Calculated properties

formula	space group	case	theory	result
YbTe	Fm-3m	-	HSE06	c33 92.6 GPa; c44 19.8 GPa; c66 19.8 GPa
Pd₂SbTe₃	P-3m1, trigonal	-	r2SCAN	ρλ product along the least favorable axis 18.1 ×10⁻¹⁶ Ω m²
Sc₄Os₇Ge₆	Im-3m, cubic	-	r2SCAN	μ_0M_s 0.052 T; degree of spin polarisation at the Fermi energy -12 %
BaZr(PO₄)₂	P-3, trigonal	-	r2SCAN + spin-orbit coupling	spin-splitting energy ΔE (VB) 0.00 meV; valence-band spin-splitting constant 0.00 eV Å; spin splitting of the conduction band 0.00 meV; spin-splitting parameter α of the conduction band 0.00 eV Å
YbPdSb	F-43m, cubic	-	SevenNet-l3i5 (machine-learned potential)	formation energy from the elements -0.90 eV per atom
CdZn₄Se₄S	I-4, tetragonal	-	G0W0 with spin-orbit coupling	calculated band gap 2.54 eV
BiGaCrO₆	P4₂nm, tetragonal	at 300 K	r2SCAN	single-grain lattice thermal conductivity κ_l (a axis, 100 nm grain) 5.5 W m-1 K-1; b-axis lattice thermal conductivity of a single 100 nm grain 5.5 W m-1 K-1; c-axis lattice thermal conductivity of a single 100 nm grain 4.4 W m-1 K-1
NaH2PO4·2H2O	P212121	-	r2SCAN	highest polar LO phonon frequency 3721 1/cm